Calculated properties

## Ag3MnSc3Se8 (R-3m)
r2SCAN meta-GGA results
shear modulus: 15.6 GPa
Young's modulus: 43.0 GPa
Poisson ratio: 0.38
density: 5.54 g/cm³
hydrostatic bulk modulus: 58.4 GPa
universal anisotropy index: 3.9

## MnGeO2 (P21)
r²SCAN+U+rVV10 shifted to the HSE06 gap results
calculated onset above band gap: 0.37 eV
onset of direct absorption at 10 per μm: 2.76 eV
direct absorption at 589 nm: 0.00 per μm
efficiency of an ideal solar cell 0.5 μm thick by direct absorption: 7.6 %

## SnBe2SiP4 (P-4m2)
HSE06 hybrid DFT results
complexity factor of the electrons in HSE06: 1
electron mass in HSE06, in the lightest direction: 0.24 mₑ
electron mass in HSE06, in the heaviest direction: 0.42 mₑ
least vertical distance from the electrons' band to the next, near its edge, in HSE06: 0.43 eV
assured complexity factor of the electrons in HSE06: 1
assured density-of-states mass of the electrons in HSE06: 0.33 mₑ

## Sn2PtS6 (R-3), sheet, 2 layers
r²SCAN+D3(BJ) results
cleavage energy: 0.33 J/m²

## CaBa2TeO6 (Fm-3m)
r2SCAN meta-GGA results
shear modulus: 71.5 GPa
Young's modulus: 178 GPa
Poisson ratio: 0.25
density: 6.01 g/cm³
hydrostatic bulk modulus: 118 GPa
universal anisotropy index: 0.08
expt.: density = 6.04 g/cm³ (perovskite-type, X-ray density)

## Hf9C6As4 (P-3m1), (0001) surface plane
r2SCAN meta-GGA results
work function: 5.73 eV

## InAu2 (Cmc21)
r2SCAN meta-GGA results
reflectance (450 nm): 76 %
reflectance (550 nm): 79 %
reflectance (633 nm): 79 %
reflectance (650 nm): 78 %

## NpAgI6 (C2/m)
HSE06 hybrid DFT results
calculated band gap: 0.45 eV

## W5Ta3 (Im-3m)
GGA-PBEsol results
lowest optical phonon at the zone centre (negative if imaginary): 142.6 cm⁻¹
electron-phonon coupling constant λ: 0.192
electrons' mean free path at 300 K: 23.53 nm

## BiAsS3 (Pnma), n-type carriers
HSE06+SOC results
Seebeck coefficient at 300 K (doping 1e+18 per cm³): -462 μV/K
Seebeck coefficient at 300 K (doping 1e+19 per cm³): -270 μV/K
Seebeck coefficient at 300 K (doping 1e+20 per cm³): -107 μV/K
Seebeck coefficient at 300 K (doping 1e+21 per cm³): -21 μV/K

## WCo3N5 (P3m1)
r2SCAN meta-GGA results
largest atomic moment: 2.24 μB
magnetisation: 0.00 T
size of the spin polarisation at Fermi level: 0.00 %
lead of parallel spins over the best other order: -31 meV per magnetic atom

## C13H15Cl4N3O2Sn (P-1)
r²SCAN+rVV10 results
energy above hull: 200 meV/atom
cohesive energy: 4.67 eV/atom
density: 1.94 g/cm³
formation energy with spin-orbit coupling: -0.354 eV/atom

## AgCaSeCl (R-3m)
MACE-MPA-0+D3(BJ) (machine-learned potential) results
energy of formation: -1.52 eV per atom

## tin(II) oxide (Pmn21)
HSE06+D3(BJ) results
calculated smallest direct gap: 2.561 eV
expt.: SnO (P4/nmm): smallest direct gap = 2.5 eV

## Ca2O2Br3 (C2/m)
r²SCAN+rVV10 results
mean phonon frequency (Ca): 176 cm-1
mean phonon frequency (O): 377 cm-1
mean phonon frequency (Br): 98 cm-1

## InZrHf2C (P4/mmm)
r2SCAN meta-GGA results
interband ε2 (3 eV): 27
interband ε2 (5 eV): 9.5

## TlCrO3 (Pnma)
r²SCAN+U results
field gradient Vzz (Tl): -15.4 ×10²¹ V/m²
field gradient's asymmetry (Tl): 0.09
field gradient Vzz (Cr): 1.52 ×10²¹ V/m²
field gradient's asymmetry (Cr): 0.16
quadrupole coupling size (Cr): 5.52 MHz
highest NQR line (Cr): 2.77 MHz

## PtCoBaO4 (Pmc21)
r²SCAN+U results
density: 8.41 g/cm³
energy above competing phases: 121 meV/atom

## Bi3Zr4 (I-43d)
r2SCAN meta-GGA results
states at the Fermi level: 0.75 per eV per atom

## Cs2Sr2NpO6 (C2/m)
r2SCAN meta-GGA results
electron density of states mass: 7.3 m_e
effective density of conduction states at 300 K: 4.9e+20 per cm³
distance to the next conduction band of its spin: 0.00 eV
distance to the conduction bottom of the other spin: 0.12 eV
hole density of states mass: 28 m_e
effective density of valence states at 300 K: 3.8e+21 per cm³

## SnSSe (Pmn21)
r²SCAN+D3(BJ) results
energy of formation: -0.52 eV per atom

## rock-salt CaSe (Fm-3m)
PET-OMat (a learned potential that was trained on PBE), at its own relaxed structure and not DFT's results
energy of formation: -2.02 eV per atom
expt.: formation enthalpy = -383.1 kJ/mol (powder, 298.15 K, recalculated from old calorimetry, sample of doubtful quality, solution calorimetry)

## AgYPbS3 (C2/m)
r²SCAN shifted to the HSE06 gap results
calculated onset above band gap: 0.32 eV
onset of direct absorption at 10 per μm: 3.02 eV
direct absorption at 589 nm: 0.36 per μm
efficiency of an ideal solar cell 0.5 μm thick by direct absorption: 15.3 %

## Ga2PtNiTi2 (P-6m2)
r2SCAN meta-GGA results
plasma frequency: 3.27 eV
rms Fermi velocity: 3.61 ×10⁵ m/s
resistivity times mean free path: 18.1 ×10⁻¹⁶ Ω m²
lowest plasma frequency: 3.13 eV
highest plasma frequency: 3.54 eV
resistivity times mean free path along best axis: 14.7 ×10⁻¹⁶ Ω m²